Computed values

We ran r2SCAN+U on orthoferrite SmFeO3 (Pnma) and found that its rms displacement at 298 K (Sm, a) is 0.065 Å, its rms displacement at 298 K (Sm, b) is 0.068 Å, its rms displacement at 298 K (Sm, c) is 0.070 Å, its rms displacement at 298 K (Fe, a) is 0.063 Å, its rms displacement at 298 K (Fe, b) is 0.061 Å and its rms displacement at 298 K (Fe, c) is 0.063 Å.
We ran r2SCAN on barium copper cobalt selenide (BaCu₂CoSe₄) (Ama2, #40) and found that its rms displacement at 298 K (Co, a) is 0.107 Å, its rms displacement at 298 K (Co, b) is 0.113 Å, its rms displacement at 298 K (Co, c) is 0.109 Å, its rms displacement at 298 K (Se, a) is 0.112 Å, its rms displacement at 298 K (Se, b) is 0.123 Å and its rms displacement at 298 K (Se, c) is 0.119 Å.
We ran r2SCAN+rVV10 on silver chromium thiophosphate (AgCrP₂S₆) (P2/c, #13) and found that its rms displacement at 298 K (Ag, a) is 0.218 Å, its rms displacement at 298 K (Ag, b) is 0.144 Å, its rms displacement at 298 K (Ag, c) is 0.208 Å, its rms displacement at 298 K (Cr, a) is 0.107 Å, its rms displacement at 298 K (Cr, b) is 0.086 Å and its rms displacement at 298 K (Cr, c) is 0.085 Å.
We ran r2SCAN on CaMnOS (Cmc2₁, #36) and found that its rms displacement at 298 K (Ca, a) is 0.088 Å, its rms displacement at 298 K (Ca, b) is 0.101 Å, its rms displacement at 298 K (Ca, c) is 0.095 Å, its rms displacement at 298 K (Mn, a) is 0.104 Å, its rms displacement at 298 K (Mn, b) is 0.099 Å and its rms displacement at 298 K (Mn, c) is 0.107 Å.
When yttrium cobalt fluoride (YCoF₅) (C2/c, #15) is calculated with r2SCAN+U, the rms displacement at 298 K (Y, a) is 0.073 Å, the rms displacement at 298 K (Y, b) is 0.080 Å, the rms displacement at 298 K (Y, c) is 0.079 Å, the rms displacement at 298 K (Co, a) is 0.077 Å, the rms displacement at 298 K (Co, b) is 0.082 Å and the rms displacement at 298 K (Co, c) is 0.083 Å.
We ran r2SCAN on KScHBP₂O₉ (P1̄, #2) and found that its rms displacement at 298 K (H, a) is 0.234 Å, its rms displacement at 298 K (H, b) is 0.241 Å, its rms displacement at 298 K (H, c) is 0.157 Å, its rms displacement at 298 K (B, a) is 0.092 Å, its rms displacement at 298 K (B, b) is 0.082 Å and its rms displacement at 298 K (B, c) is 0.081 Å.
We ran r2SCAN on β-Ge3N4 (P63/m) and found that its rms displacement at 298 K (Ge, c) is 0.052 Å, its rms displacement at 298 K (Ge, perpendicular to c) is 0.058 Å, its rms displacement at 298 K (N, c) is 0.066 Å and its rms displacement at 298 K (N, perpendicular to c) is 0.077 Å.
We ran r2SCAN+rVV10 on barium manganese uranium sulfide (Ba₃MnUS₆) (R3̄c, #167) and found that its rms displacement at 298 K (Ba, c) is 0.096 Å, its rms displacement at 298 K (Ba, perpendicular to c) is 0.095 Å, its rms displacement at 298 K (Mn, c) is 0.089 Å, its rms displacement at 298 K (Mn, perpendicular to c) is 0.109 Å, its rms displacement at 298 K (U, c) is 0.072 Å and its rms displacement at 298 K (U, perpendicular to c) is 0.083 Å.
When C6H4HgN4S2 (C2/c) is calculated with r2SCAN+rVV10, the rms displacement at 298 K (S, a) is 0.166 Å, the rms displacement at 298 K (S, b) is 0.192 Å and the rms displacement at 298 K (S, c) is 0.173 Å.
We ran r2SCAN on CaZnSbF (P4/nmm, #129) and found that its rms displacement at 298 K (F, c) is 0.116 Å and its rms displacement at 298 K (F, perpendicular to c) is 0.116 Å.
When Ga₂P₃O₉F₃ (P6₃/m, #176) is calculated with r2SCAN, the rms displacement at 298 K (F, c) is 0.154 Å and the rms displacement at 298 K (F, perpendicular to c) is 0.112 Å.
When copper niobium oxide (CuNbO₃) (P2₁/c, #14) is calculated with r2SCAN, the rms displacement at 298 K (Cu, a) is 0.127 Å, the rms displacement at 298 K (Cu, b) is 0.113 Å, the rms displacement at 298 K (Cu, c) is 0.116 Å, the rms displacement at 298 K (Nb, a) is 0.067 Å, the rms displacement at 298 K (Nb, b) is 0.070 Å and the rms displacement at 298 K (Nb, c) is 0.069 Å.
When lithium barium manganese oxide (LiBaMnO₃) (Cmcm, #63) is calculated with r2SCAN+U, the rms displacement at 298 K (Li, a) is 0.119 Å, the rms displacement at 298 K (Li, b) is 0.098 Å, the rms displacement at 298 K (Li, c) is 0.122 Å, the rms displacement at 298 K (Ba, a) is 0.088 Å, the rms displacement at 298 K (Ba, b) is 0.100 Å and the rms displacement at 298 K (Ba, c) is 0.099 Å.
When CuAu-ordered In₀.₅Ga₀.₅P (P4̄m2, #115) is calculated with r2SCAN, the rms displacement at 298 K (In, c) is 0.092 Å, the rms displacement at 298 K (In, perpendicular to c) is 0.094 Å, the rms displacement at 298 K (Ga, c) is 0.090 Å, the rms displacement at 298 K (Ga, perpendicular to c) is 0.090 Å, the rms displacement at 298 K (P, c) is 0.086 Å and the rms displacement at 298 K (P, perpendicular to c) is 0.086 Å.
When AgCuCdSiTe₄ (I4̄, #82) is calculated with r2SCAN+rVV10, the rms displacement at 298 K (Si, c) is 0.107 Å, the rms displacement at 298 K (Si, perpendicular to c) is 0.109 Å, the rms displacement at 298 K (Te, c) is 0.121 Å and the rms displacement at 298 K (Te, perpendicular to c) is 0.121 Å.
We ran r2SCAN+U+rVV10 on Ni(H₂PO₄)₂·2H₂O (P2₁/c, #14) and found that its rms displacement at 298 K (P, a) is 0.091 Å, its rms displacement at 298 K (P, b) is 0.085 Å, its rms displacement at 298 K (P, c) is 0.077 Å, its rms displacement at 298 K (O, a) is 0.116 Å, its rms displacement at 298 K (O, b) is 0.117 Å and its rms displacement at 298 K (O, c) is 0.107 Å.